DFT results

Q: What does DFT (r2SCAN) give for YBeVO4 (space group Pnma)?
A: The total magnetic moment is 0.00 μB/formula unit.

Q: What does DFT (r2SCAN) give for Ra₂PdZrO₆ (space group Fm-3m)?
A: The total spin moment is 0.00 μB per formula unit.

Q: What does r²SCAN+rVV10 give for SrLaYScO₅Cl (space group P4/nmm)?
A: The total magnetic moment per formula unit is 0.00 μB.

Q: What does DFT (r2SCAN) give for KAcSn2O6 (space group R32)?
A: The magnetic moment is 0.00 μB/formula unit.

Task: estimate the DFT (r2SCAN) result for Ga₂Si₂O₇ (space group P2₁/c).
Answer: net moment per formula unit 0.00 μB

Q: What does DFT (r2SCAN) give for europium(II) molybdate (space group I4₁/a)?
A: The magnetic moment is 7.00 μB/formula unit.

Task: estimate the DFT (r2SCAN) result for BaMg₄Ag₂Au (space group R-3m).
Answer: total magnetic moment 0.42 μB/formula unit

Q: What does r²SCAN+rVV10 give for K₃MnPu₂Se₆ (space group C2/m)?
A: The net moment per formula unit is 14.00 μB.

Q: What does DFT (r2SCAN) give for NaMo4S8 (space group R3m)?
A: The magnetic moment is 0.00 μB per formula unit.

Q: What does r²SCAN+rVV10 give for Na₂LiNpI₆ (space group R3)?
A: The net magnetic moment is 4.0 μB per formula unit.

Q: What does DFT (r2SCAN) give for pyrite iron(II) disulfide?
A: The total moment μ_tot is 0.00 μB per formula unit.

Task: estimate the r²SCAN+rVV10 result for CdBeS₂ (space group Pna2₁).
Answer: total spin moment 0.00 μB/formula unit

Task: estimate the PBE+U result for SrV₂P₂O₁₀ (space group Fdd2).
Answer: magnetic moment per formula unit 2.00 μB

Q: What does DFT (r2SCAN) give for HfTiSb (space group P4/nmm)?
A: The magnetic moment per formula unit is 0.00 μB.

Task: estimate the DFT (r2SCAN) result for HfV3O8 (space group C2/m) (remark: another spin order may be lower).
Answer: total spin moment 3.0 μB per formula unit

Q: What does DFT (r2SCAN) give for EuSi₃ (space group I-4m2)?
A: The total moment μ_tot is 0.00 μB per formula unit.